Q: What does r2SCAN give for YPt7Sn2P2 [I4/mmm]?
A: The energy of formation is -0.73 eV per atom.